Q: What does r2SCAN give for SrBeSiO4 in P63?
A: The unit-cell volume is 503.2 Å³, the number of formula units Z is 6 and the volume per atom is 11.98 Å³.

Q: What does MACE-MPA-0 (machine-learned potential) give for TiVO4 in I41md?
A: The unit-cell volume is 252.7 Å³ and the number of formula units Z is 4.

Task: estimate the PBEsol result for Pd3FeCu2 in P4/mmm.
Answer: unit-cell volume 78.94 Å³ and number of formula units Z 1

Task: estimate the r2SCAN+rVV10 result for iron carbodiimide in P63/mmc.
Answer: unit-cell volume 80.48 Å³ and number of atoms in the cell 8

Q: What does r2SCAN give for CaMgAuAl in Amm2?
A: The unit-cell volume is 349.9 Å³, the number of formula units Z is 4 and the volume per atom is 21.87 Å³.

Task: estimate the r2SCAN+D3(BJ) result for C2H8Cl2N4S2Zn in P-1.
Answer: unit-cell volume (38 atoms) 493.4 Å³ and volume per atom 12.98 Å³

Task: estimate the r2SCAN+rVV10 result for Yb(OH)2Cl in P21/m.
Answer: unit-cell volume (12 atoms) 135.6 Å³ and volume per atom 11.30 Å³

Task: estimate the r2SCAN+rVV10 result for Tl2Pb2S3 in R-3m.
Answer: unit-cell volume (hexagonal axes) 581.9 Å³ and number of atoms in the cell 21

Task: estimate the PBEsol result for BaHgAsF in P4/nmm.
Answer: unit-cell volume (Z = 2) 180.0 Å³

Q: What does PET-OMat-S (machine-learned potential) give for MgCd2Te3 in P-3m1?
A: The unit-cell volume (6 atoms) is 169.2 Å³.

Q: What does PET-OMat-S (machine-learned potential) give for yttrium(III) sulfide in C2/m?
A: The unit-cell volume (20 atoms) is 519.7 Å³.

Q: What does PET-OMat-S (machine-learned potential) give for TiMnGa in I4mm?
A: The unit-cell volume is 83.03 Å³ and the number of formula units Z is 2.